Calculated properties

[DFT (PBEsol)] Ba₂BiVN₄ [P4mm, #99]: unit cell volume (8 atoms) = 141.0 Å³
[DFT (PBEsol)] RbNaF2 [P4/mmm]: unit cell volume = 73.77 Å³, number of formula units Z = 1
[DFT (r2SCAN)] Y3Co3Sn [Cmcm]: unit cell volume (Z = 4) = 569.4 Å³
[OFR2] Ba₃Sr₃Sn₂O₂ [R-3m, #166]: unit cell volume (hexagonal axes) = 871.9 Å³, number of formula units Z = 3, volume per atom = 29.06 Å³
[DFT (r2SCAN)] TaWTcC₂N [P3m1, #156]: unit cell volume (Z = 2) = 124.7 Å³
[PET-OMAD-S (machine-learned potential)] AuIn₂Sn₂ [I4/mmm, #139]: unit cell volume (10 atoms) = 238.9 Å³
[DFT (PBEsol)] TiW₇ [P4/mmm, #123]: unit cell volume = 124.6 Å³, number of atoms in the cell = 8
[DFT (r2SCAN)] CsGeI3 [R3m]: unit cell volume (hexagonal axes, Z = 3) = 670.1 Å³
[WC] tetragonal lanthanum dicarbide: unit cell volume = 98.64 Å³, number of atoms in the cell = 6
[DFT (PBEsol)] Ti₃Ta₂Al₁₁ [P4mm, #99]: unit cell volume (16 atoms) = 250.0 Å³, volume per atom = 15.63 Å³
[DFT (r2SCAN)] GeWO5 [Pm]: unit cell volume = 158.5 Å³, number of formula units Z = 2
[DFT (r2SCAN)] Ca2Ir4Ga3Al [P-4m2]: unit cell volume = 181.1 Å³, number of formula units Z = 1
[DFT (PBEsol)] V3MoO6 [R3]: unit cell volume (hexagonal axes, 30 atoms) = 290.2 Å³
[PET-OMat-S (machine-learned potential)] LaScIn₂N₄ [Cmmm, #65]: unit cell volume = 225.2 Å³, number of formula units Z = 2, volume per atom = 14.07 Å³
[r²SCAN+rVV10+SOC] sodium indate (NaInO₂) [P6₃/mmc, #194]: unit cell volume (8 atoms) = 99.05 Å³, volume per atom = 12.38 Å³
[r²SCAN+rVV10] Ag₂ZnCl₄ [Pmn2₁, #31]: unit cell volume (14 atoms) = 335.2 Å³